Crystal; Symmetry; Method; Conventional cell volume [Å³]; Number of formula units Z
Al7Ga9O24; P1, no. 1; r2SCAN meta-GGA; 387.2; 1